At the r²SCAN level, Ba1 Mo1 Se6 Sr2 [Pca2<sub>1</sub>] shows a net magnetic moment per f.u. of 0.00 μ_B.

At the HSE06 level, Ge1 Na2 O3 [Cmc2<sub>1</sub>] shows a net magnetic moment per f.u. of 0.00 μ_B.

According to HSE06, Ca2 Fe1 O8 Pt1 Sr2 [Amm2] (remark: another spin order may be lower) has a net magnetic moment per f.u. of 4.00 μ_B.

At the r²SCAN level, Mg2 Mn1 N4 Ru1 [I-4m2] shows a net magnetic moment per f.u. of 0.94 μ_B.

At the r²SCAN level, As2 Cd1 Rb1 Ti1 [Cmme] shows a net magnetic moment per f.u. of 0.00 μ_B.

At the r²SCAN level, Ba4 La2 O12 Ru1 Sb1 [C2/m] shows a net magnetic moment per f.u. of 0.00 μ_B.

According to r²SCAN, Cd1 Mn2 O4 [I4<sub>1</sub>/amd] has a net magnetic moment per f.u. of 0.00 μ_B.

According to r²SCAN, Ni6 Sn1 Te2 [I-4m2] (remark: the magnetic order is undecided) has a net magnetic moment per f.u. of 0.20 μ_B.

At the r²SCAN level, Br1 F5 Os1 [P4/n] (remark: the magnetic order is undecided) shows a net magnetic moment per f.u. of 2.00 μ_B.

At the PBEsol level, Ni1 Sn2 Ti5 [I4/mcm] shows a net magnetic moment per f.u. of 0.00 μ_B.

According to r²SCAN, NaBa2PuO6 [Fm-3m] has a net magnetic moment per f.u. of 0.00 μ_B.

At the MS-B86bl level, Cl6 Rb1 Re1 [R-3] shows a net magnetic moment per f.u. of 2.0 μ_B.

At the r²SCAN level, CsVN2 [Fd-3m] shows a net magnetic moment per f.u. of 0.00 μ_B.

At the r²SCAN level, CoAu2Ga2 [P3m1] (remark: another spin order may be lower) shows a net magnetic moment per f.u. of 1.69 μ_B.

According to PBEsol, Ba1 Cd1 H4 [P2<sub>1</sub>/m] has a net magnetic moment per f.u. of 0.00 μ_B.

At the r²SCAN level, Bi3 Ca1 Mg5 [P2/m] shows a net magnetic moment per f.u. of 0.00 μ_B.